Simulation summary

crystal & space group & functional & remark & magnetic moment [μB per formula unit] \\
\hline
CsBaLuI6 & R3 & PBE & - & 0.00 \\
C10H12CuN2O8S2 & P21/c & r2SCAN+rVV10 & - & 1.00 \\
Cd2NiTa2O8 & C2/c & PBE+U & another spin order may be lower & 2.00 \\
A15 Nb3Sn & Pm-3n & r2SCAN+rVV10 & the magnetic order is undecided & 0.5 \\
NdIrGe2 & Immm & PBEsol & 4f moments left out & 0.00 \\
Bi16Ge16IrTe47 & Cm & r2SCAN+rVV10 & - & 0.00 \\
Co2PdNi & P-6m2 & HISS & another spin order may be lower & 5.09 \\
Ni3Fe & Pmmn & PBEsol & - & 4.53 \\
TiAsPSe6 & R3 & r2SCAN & - & 0.00 \\
TiSnO4 & Pmma & r2SCAN+U & - & 0.00 \\
Y5Zn & P4/mmm & r2SCAN & - & 0.00 \\
Pt3Mn4 & R3 & AM05 & not the ground state & 15.75 \\